Calculated properties

Within r2SCAN, hexagonal Si1 Sn3 Zr5 (space group P63/mcm) is found to have an rms atomic displacement of zirconium per Cartesian direction at 298 K of 0.071 angstrom, an rms atomic displacement of tin per Cartesian direction at 298 K of 0.072 angstrom and an rms atomic displacement of silicon per Cartesian direction at 298 K of 0.080 angstrom.
Within r2SCAN+U+rVV10, CdCl2-type CoCl2 is found to have an rms atomic displacement of cobalt per Cartesian direction at 298 K of 0.116 angstrom and an rms atomic displacement of chlorine per Cartesian direction at 298 K of 0.114 angstrom.
Within r2SCAN+U, rhombohedral Al4 Ni1 O8 Zn1 (space group R3m) is found to have an rms atomic displacement of zinc per Cartesian direction at 298 K of 0.066 angstrom, an rms atomic displacement of nickel per Cartesian direction at 298 K of 0.069 angstrom, an rms atomic displacement of aluminum per Cartesian direction at 298 K of 0.061 angstrom and an rms atomic displacement of oxygen per Cartesian direction at 298 K of 0.065 angstrom.
Within r2SCAN, monoclinic Ba4 Ga2 O7 (space group P21/c) is found to have an rms atomic displacement of barium per Cartesian direction at 298 K of 0.113 angstrom, an rms atomic displacement of gallium per Cartesian direction at 298 K of 0.083 angstrom and an rms atomic displacement of oxygen per Cartesian direction at 298 K of 0.127 angstrom.
tetragonal B1 Cu2 Ga1 S4 (space group I-4) was studied in r2SCAN, where its rms atomic displacement of copper per Cartesian direction at 298 K equals 0.107 angstrom, its rms atomic displacement of gallium per Cartesian direction at 298 K equals 0.083 angstrom, its rms atomic displacement of boron per Cartesian direction at 298 K equals 0.081 angstrom and its rms atomic displacement of sulfur per Cartesian direction at 298 K equals 0.078 angstrom.
hexagonal In1 Y2 (space group P63/mmc) was studied in r2SCAN, where its rms atomic displacement of yttrium per Cartesian direction at 298 K equals 0.106 angstrom and its rms atomic displacement of indium per Cartesian direction at 298 K equals 0.101 angstrom.
monoclinic Cd1 Mg5 S6 (space group C2/m) was studied in r2SCAN, where its rms atomic displacement of magnesium per Cartesian direction at 298 K equals 0.097 angstrom, its rms atomic displacement of cadmium per Cartesian direction at 298 K equals 0.094 angstrom and its rms atomic displacement of sulfur per Cartesian direction at 298 K equals 0.084 angstrom.
Within r2SCAN, cubic Al1 Mn1 Rh2 (space group Fm-3m) is found to have an rms atomic displacement of rhodium per Cartesian direction at 298 K of 0.063 angstrom, an rms atomic displacement of manganese per Cartesian direction at 298 K of 0.065 angstrom and an rms atomic displacement of aluminum per Cartesian direction at 298 K of 0.071 angstrom.
skutterudite CeRu4P12 was studied in r2SCAN, where its rms atomic displacement of cerium per Cartesian direction at 298 K equals 0.088 angstrom, its rms atomic displacement of ruthenium per Cartesian direction at 298 K equals 0.048 angstrom and its rms atomic displacement of phosphorus per Cartesian direction at 298 K equals 0.060 angstrom.
Within r2SCAN+U, Sr6Co5O15 (space group C2) is found to have an rms atomic displacement of strontium per Cartesian direction at 298 K of 0.082 angstrom, an rms atomic displacement of cobalt per Cartesian direction at 298 K of 0.064 angstrom and an rms atomic displacement of oxygen per Cartesian direction at 298 K of 0.087 angstrom.
Within r2SCAN, C15 CaNi2 is found to have an rms atomic displacement of calcium per Cartesian direction at 298 K of 0.091 angstrom and an rms atomic displacement of nickel per Cartesian direction at 298 K of 0.083 angstrom.
Within r2SCAN+rVV10, tetragonal Al2 Sn1 Te1 (space group I-42d) is found to have an rms atomic displacement of aluminum per Cartesian direction at 298 K of 0.118 angstrom, an rms atomic displacement of tin per Cartesian direction at 298 K of 0.112 angstrom and an rms atomic displacement of tellurium per Cartesian direction at 298 K of 0.106 angstrom.